CaPt2Al3 (C2/m) / r²SCAN / V_zz(Ca): 2.15 ×10²¹ V/m² / η of the EFG at Ca: 0.04 / magnitude of C_Q(Ca): 2.12 MHz / max. NQR freq. (Ca): 0.454 MHz
barium tin nitride Ba3SnN (P63/mmc) / r²SCAN+rVV10 / V_zz(N): -0.78 ×10²¹ V/m² / η of the EFG at N: 0.00 / magnitude of C_Q(N): 0.385 MHz / max. NQR freq. (N): 0.289 MHz
Pb2HIO6 (P1) / r²SCAN / V_zz(H): 3.74 ×10²¹ V/m² / η of the EFG at H: 0.06 / magnitude of C_Q(H): 0.258 MHz / max. NQR freq. (H): 0.197 MHz / V_zz(I): 7.50 ×10²¹ V/m² / η of the EFG at I: 0.27
Ba2SeCl2 (P-3m1) / r²SCAN+rVV10 / V_zz(Ba): 3.39 ×10²¹ V/m² / η of the EFG at Ba: 0.00 / magnitude of C_Q(Ba): 19.3 MHz / max. NQR freq. (Ba): 9.67 MHz / V_zz(Se): -2.41 ×10²¹ V/m² / η of the EFG at Se: 0.00